Simulation summary

crystal	space group	method	result
SmHoNCl3	C2/m	r2SCAN+rVV10	unit cell volume (24 atoms) 544.1 Å³
α-Ge	-	SevenNet-l3i5 (machine-learned potential)	unit cell volume 190.1 Å³; number of atoms in the cell 8
Al7PAs6	R3m	SevenNet-0 (machine-learned potential)	unit cell volume (hexagonal axes) 969.7 Å³; number of formula units Z 3
TiIrRhCu	Pmmm	r2SCAN	volume of the conventional unit cell 54.24 Å³; number of atoms in the cell 4
CeAg2O3	C2/m	r2SCAN	unit-cell volume 419.0 Å³; number of atoms in the cell 24
Ga3AlPSb3	Cm	PBE	unit-cell volume 441.0 Å³; number of atoms in the cell 16
La2Co4SiGe3	Amm2	r2SCAN	cell volume 335.1 Å³; number of formula units Z 2; volume per atom 16.76 Å³
YVO4	I41/amd	r2SCAN+rVV10	unit-cell volume 316.6 Å³; number of formula units Z 4; volume per atom 13.19 Å³
Cd5HgS3Te3	P3m1	LDA	volume of the conventional unit cell (12 atoms) 342.6 Å³
VSb2	I4/mcm	HSE06	volume of the unit cell (12 atoms) 234.5 Å³
Y6GaTe2S3	C2/m	r2SCAN+rVV10	volume of the conventional unit cell (24 atoms) 585.6 Å³
CS2	Cmce	rVV10	cell volume 295.0 Å³; number of atoms in the cell 12
MoReS2Te2	Imm2	PET-OMAD-S (machine-learned potential)	volume of the conventional unit cell 513.3 Å³; number of atoms in the cell 24; volume per atom 21.39 Å³
Co2Ag	P-3m1	PBE	conventional cell volume 39.97 Å³; number of formula units Z 1
Mo5Re	C2/m	MACE-MPA-0 (machine-learned potential)	cell volume 186.2 Å³; number of atoms in the cell 12; volume per atom 15.52 Å³
MgSn3N4	Pm-3m	PET-OMat-S (machine-learned potential)	conventional cell volume 104.2 Å³; number of formula units Z 1; volume per atom 13.03 Å³
Ti3Tc2Al	P4/mmm	r2SCAN	unit cell volume 91.56 Å³; number of atoms in the cell 6; volume per atom 15.26 Å³
WGe	P-6m2	PBE	unit cell volume (Z = 1) 32.29 Å³
CdGa4As4S	R3m	r2SCAN	volume of the conventional unit cell (hexagonal axes, Z = 3) 696.3 Å³
Ga2PSb	I-42d	HSE06	unit cell volume 387.9 Å³; number of formula units Z 4; volume per atom 24.25 Å³
Mg3TeSe2	P-3m1	r2SCAN+rVV10	unit cell volume 132.9 Å³; number of formula units Z 1; volume per atom 22.15 Å³
Sr3Ca3Au2Hg2	Amm2	PET-OMAD-S (machine-learned potential)	unit cell volume (20 atoms) 606.5 Å³
Li3HF2	P-3m1	rev-vdW-DF2	unit cell volume 50.25 Å³; number of atoms in the cell 6; volume per atom 8.375 Å³
Na2PtH2	Fdd2	r2SCAN	volume of the unit cell (Z = 8) 661.6 Å³